Computed values

compound & symmetry & functional & remark & result \\
\hline
NdEuNi4 & F-43m & r²SCAN & 4f moments left out & net magnetic moment 6.68 μB per formula unit \\
YSn3 & Amm2 & r²SCAN & - & net magnetic moment 0.00 μB/formula unit \\
GdCuSn & P63mc & r²SCAN & - & total magnetic moment per formula unit 0.00 μB \\
BGeMn$_{3}$ & Pm$\bar{3}$m & r²SCAN & - & total spin moment per formula unit 10.59 μB \\